DFT (r2SCAN) gives tetragonal Ca-Pt-Ga compound Ca5Pt2Ga (I4/mcm) an average QTAIM atomic volume of Ca of 16.3 Å3, an average QTAIM atomic volume of Pt of 37.5 Å3 and an average QTAIM atomic volume of Ga of 56.8 Å3.

DFT (r2SCAN) predicts that Sr2CoGa3 (P63/mmc) has a largest sphere-integrated spin magnetic moment of 1.64 μ_B and an altermagnetic stabilisation energy, min E_other − min E_AM of -1.4 meV per magnetic atom.

LDA against the same mixture relaxed again gives monoclinic Sr-Ag-Sn compound Sr2Ag2Sn (C2/c) (compare: mixture) a LDA energy relative to the mixture of competing phases of -4 meV per atom.

DFT (r2SCAN) predicts that rhombohedral barium zinc oxide Ba3ZnO4(0001) surface (R-3c) (top layer a half layer of O, then Ba3ZnO3) has a change in distance of the outermost O atoms from the slab midplane on relaxation of -1.69 Å.

DFT (r2SCAN) gives monoclinic ordered GeTe0.5S0.5 (P21/m) a formation energy of -0.1 eV atom⁻¹.

strained cells' stresses (r2SCAN) gives tetragonal Ag2CdGeS4 (I-42m) (temperature: 900, bands: hse06, carriers: holes, doping: 19) a longitudinal elastic stiffness given to AMSET of 83 GPa.

r2SCAN + SOC gives n-type carriers in orthorhombic Nb2SbO7F (Cmmm) a peak τ-scaled power factor σS²/τ at 300 K of 17 ×10¹⁰ W/(m K² s), a peak τ-scaled power factor σS²/τ at 600 K of 40 ×10¹⁰ W/(m K² s) and a peak τ-scaled power factor σS²/τ at 900 K of 61 ×10¹⁰ W/(m K² s).

hybrid DFT (HSE06) gives Si on Al's site next to interstitial H in α-Al2O3 (R-3c) (remark: Si_Al–H_i(-2) has rearranged away from the named sites; some electrons of Si_Al(-3) may be the host's own) a pairing energy (positive means attraction) for Fermi energy at the conduction band edge of 0.96 eV.

r2SCAN+rVV10 predicts that I4/mmm Pt2Si(101) grown on P-3m1 HfS2(0001) (remark: this method failed a lab check: work of separation) has a work of separation (WoS) of 0.59 J/m².

DFT (r2SCAN) gives monoclinic Pd-Au compound Pd5Au (C2/m) an elastic modulus c44 of 40.6 GPa, an elastic modulus c55 of 41.3 GPa, an elastic modulus c66 of 56.6 GPa, an elastic modulus c15 of 18.6 GPa, an elastic modulus c25 of -19.2 GPa and an elastic modulus c35 of 0.4 GPa.

optB86b-vdW predicts that hexagonal Mg-Y-Zn compound Mg3YZn3 (P63/m) has a N(E) within ~0.4 eV of E_F of 0.421 states/eV per atom.

DFT (r2SCAN) predicts that tetragonal ordered Sr2CuW0.8Mo0.2O6 (I4/m) has an electron DOS effective mass of 1.8 m₀, an effective density of states in the conduction band at 300 K of 6.2e+19 cm⁻³, an energy of the next same-spin conduction band above the lowest conduction band of 0.13 eV, a hole mass of 12 m₀, a density-of-states mass m_d* for holes of 6.6 m₀ and an effective valence band density of states (300 K) of 4.3e+20 cm⁻³.

DFT (r2SCAN) gives monoclinic tantalum niobium oxide TaNbO5 (Cc) a refractive index with the optical electric field at polar angle 29° from the z-axis and azimuthal angle 180° from the x-axis of 2.105, a n (E ∥ b) of 2.276 and a refractive index with the optical electric field at polar angle 61° from the z-axis and azimuthal angle 0° from the x-axis of 2.379.

hybrid DFT (HSE06) predicts that Fe on the Ga site in monoclinic ordered Ga0.25Al0.75N (Cm) has an ε(+/0) − E_v of 0.35 eV, an E_c − ε(+/0) of 4.54 eV, an ε(0/-) − E_v of 3.27 eV and an E_c − ε(0/-) of 1.62 eV.

hybrid DFT (HSE06) predicts that N on O's site in Te2O3F2 (P-1) (site 2i at 0.39 0.15 0.07) has an ε(+/0) − E_v of 1.31 eV, an E_c − ε(+/0) of 3.35 eV, an ε(0/-) − E_v of 1.44 eV and an E_c − ε(0/-) of 3.22 eV.

hybrid DFT (HSE06) predicts that triclinic samarium gold oxide Sm3AuO6 (P-1) has an electronic dielectric constant of 4.41, a refractive index n of 2.10, an optical birefringence of 0.276, a normal-incidence reflectance below the band gap of 0.126 and a high-frequency polarizability α_∞ of 18.3 Å³ per formula unit.

DFT-PBEsol gives a neutral Al vacancy in rhombohedral Mg-Sc-Au-Al compound Mg2ScAu4Al (R-3m) (32-atom simulation cell, with respect to the elemental phases) a formation energy E_f of 1.5 eV.

r2SCAN+U predicts that Mg in an interstitial position in monoclinic lanthanum nickel oxide La18Ni12O41 (Cm) has an interstitial magnesium binding energy of 1.17 eV, an insertion voltage for a single Mg atom of 0.58 V, a volume occupied by a single inserted Mg atom of 29.6 Å3 and a ΔM_tot of the cell on adding one Mg atom of 0.00 μ_B.

r2SCAN shifted to the HSE06 gap gives rhombohedral strontium zinc platinum oxide Sr3ZnPtO6 (R-3c) an ordinary refractive index at 589 nm of 2.06 and a n_c(589 nm) of 2.16.

r2SCAN+rVV10 gives PbBrI (P21/m) a minimum first-shell coordination distance d_min of Pb of 3.050 Å and a maximum distance from Pb to its first-shell neighbors of 3.227 Å.

r2SCAN+U gives monoclinic nickel aluminum oxide NiAl2O4 (Cm) a formation energy of -2.8 eV atom⁻¹. Experimentally, NiAl2O4 (Fd-3m) has a formation enthalpy of -459.25 kcal/mol, or -2.845 eV/atom (298 K).

hybrid DFT (HSE06) predicts that thortveitite-type Zn2P2O7 has a computed E_g^dir of 6.46 eV, a density ρ of 4.23 g cm⁻³ and an energy relative to the most stable decomposition products of 29 meV per atom. In experiments on Zn2P2O7 (α, C2/c), the density is 4.13 g/cm³ (single crystal, X-ray density, X-ray diffraction).

hybrid DFT (HSE06) gives tetragonal zinc beryllium sulfide ZnBeS2 (P-4m2) a computed energy gap of 3.9 eV.

GFN1-xTB (tight binding) gives Cu4Cl2IBr (I-4) (remark: without LO-TO splitting) a highest-frequency Γ mode without LO–TO splitting of 238 cm^-1.

r2SCAN+rVV10 gives monoclinic lanthanum zinc indium selenide LaZnInSe3 (P21/m) an average electron effective mass of 0.56 m₀.

DFT (r2SCAN) predicts that orthorhombic tantalum cobalt silicide TaCoSi(100) surface (Pnma) (top layer Co, then Si) has an electron work function of 4.8 eV.

DFT (r2SCAN) gives Cu2GeTeS2 (Imm2) a modulus of elasticity in shear of 33.0 GPa, a Young's modulus E of 85.7 GPa, a Poisson's ratio σ of 0.30, a density ρ of 5.19 g cm⁻³, an incompressibility K of 70.9 GPa and a universal anisotropy of 0.76.

TPSS predicts that hexagonal Rh-Cu compound RhCu7 (P-6m2) (at 10 GPa) has a N(E) within ~0.2 eV of E_F of 0.376 states/eV per atom.

DFT (r2SCAN) predicts that hexagonal hafnium aluminum carbide Hf4AlC3 (P63/mmc) has a formation energy of -1.0 eV atom⁻¹.

r2SCAN+D3(BJ) predicts that Cu2ZnSnSe4 (I-42m) (+1% biaxial strain in the (110) plane) has an elastic strain energy of 1.646 meV per atom and an average in-plane stress (tensile positive) of 1.166 GPa.

hybrid DFT (HSE06) predicts that TaVO4 (P21/c) has an electronic dielectric constant of 5.10, a refractive index n of 2.26, an optical birefringence of 0.098, a normal-incidence reflectance below the band gap of 0.149 and a high-frequency polarizability α_∞ of 9.21 Å³ per formula unit.

DFT (r2SCAN) predicts that TaMoIr6 (P4/mmm) has a real part ε_1 of the complex permittivity for 633 nm light of 6.8 and an absorptive part ε_2 of the complex permittivity for 633 nm light of 42.